* Ir1 Rh2 W1 in Cmcm, orthorhombic: r2SCAN unit cell volume 226.8 Å³, number of formula units Z 4